crystal; space group; system; method; remark; result
CsCuCdSe2; No. 119; -; DD-r2SCANH with spin-orbit coupling; -; excess of the least direct gap over the band gap by DD-r2SCANH 0.00 eV
NaSrCoH6; No. 216; -; r2SCAN meta-GGA; -; "electronic permittivity 3.50; lowest optical vibration at Γ 155 cm⁻¹; highest vibration at Γ, with the longitudinal shift 1840 cm⁻¹"
Ru2CuNi; No. 156; -; r2SCAN meta-GGA; -; lowest optical phonon at the zone centre (negative if imaginary) 101.3 cm⁻¹
ordered GeHf0.5Ti0.5O3; No. 38; -; PW91; -; calculated band gap 2.6 eV
Ca6N3IF2; P-3m1; -; r2SCANh; -; volume 18 Å³ per atom
BeZnS2; No. 115; -; DFT (PBEsol); -; bulk modulus 88 GPa
Ga2AlSb3; No. 156; -; DFT (PBEsol); without LO-TO splitting; highest zone-center phonon frequency 320 cm⁻¹
Ba3LaSb3; No. 9; -; r2SCAN+rVV10; -; volume 38 Å³ per atom
TaP (tantalum monophosphide); No. 194; lattice fixed to that of VP; r2SCAN meta-GGA; doubtful; electron-phonon coupling constant λ 0.288
Pt2InSn2; No. 186; -; r2SCAN meta-GGA; -; "density 11.53 g/cm³; energy above competing phases 25 meV/atom; cohesive energy 4.61 eV/atom; states at Fermi level 0.29 per eV per atom"
Ga3AlSb4; P-43m; -; DFT (PBEsol); doubtful; density 5.221 g/cm³
austinite calcium zinc arsenate hydroxide; -; -; r2SCAN+rVV10; -; net magnetic moment 0.0 μB per atom
Tc2Os; P63/mmc; -; PBEsol with the coupling to phonons; -; Sommerfeld coefficient γ 9.95 mJ/(mol K²)
ordered W0.25Mo0.75S0.75Te1.25; No. 6; (001) in-plane biaxial strain of +0.8%; HSE06@PBE; -; calculated band gap 1.1 eV
In2AlP3; No. 119; -; HSE06@PBE; -; calculated smallest direct gap 2.095 eV
GaBP2; No. 115; -; DFT-LDA; -; lowest optical phonon at the zone centre (negative if imaginary) 163.1 cm⁻¹
TiTaAl2; No. 47; -; r2SCAN meta-GGA; -; lowest optical phonon at the zone centre (negative if imaginary) 96.44 cm⁻¹
BaGeSi; P3m1; -; r2SCAN meta-GGA; -; volume 27 Å³ per atom
alpha-SnO; P4/nmm; sheet, 3 layers; optB88-vdW; -; cleavage energy 0.5 J/m²
Zr2HfN3; P-3m1; -; MACE-MPA-0 (machine-learned potential); -; bulk modulus 259 GPa
Ti2MoAl; No. 225; -; r2SCAN meta-GGA; -; "density 5.72 g/cm³; cohesive energy 5.00 eV/atom; states at Fermi level 0.74 per eV per atom"
CdPd2F6; Pmn21; -; r2SCAN meta-GGA; -; "density 5.55 g/cm³; cohesive energy 3.32 eV/atom"
Fe2WO6; P42/mnm; -; DFT (PBE); -; "largest atomic moment 3.53 μB; magnetisation 0.00 T; lead of parallel spins over the best other order -275 meV per magnetic atom"
ordered Ga0.5Al0.5N; No. 156; (0001) in-plane biaxial strain of +2.4%; GW (G0W0 from PBE); -; calculated band gap 3.9 eV
CsAu2PS4; No. 5; -; r2SCAN+rVV10; -; volume 25 Å³ per atom
MnBi2Te4; R-3m; sheet, 2 layers; PBE+D3(BJ); -; cleavage energy 0.4 J/m²
CoSbS (cobalt sulfoantimonide); No. 198; -; DFT (PBEsol); without LO-TO splitting; highest zone-center phonon frequency 350 cm⁻¹
UWO6; No. 148; -; r2SCAN meta-GGA; -; "shear modulus 46 GPa; Young's modulus 95 GPa"
ScGaAl2N4; P-42m; +2.4% biaxial strain in the (001) plane; DFT (PBEsol); -; "lattice constant a 4.619 Å; lattice constant c 4.418 Å; density 3.959 g/cm³; mean distance to the nearest neighbour 1.950 Å; shortest distance from Al to its first shell of neighbours 1.926 Å; longest distance from Al to its first shell of neighbours 1.926 Å"
ordered Mg0.5Zn0.5S0.5Se0.5; No. 156; at a pressure of 6 GPa; DFT (PBEsol); -; volume 21 Å³ per atom
YMgGaSi2; P3m1; -; r2SCAN meta-GGA; -; "density 3.76 g/cm³; energy above competing phases 98 meV/atom; cohesive energy 4.00 eV/atom; states at Fermi level 0.15 per eV per atom"
MgI2O8; P2; -; HSE06 hybrid DFT; -; calculated least direct gap 3.07 eV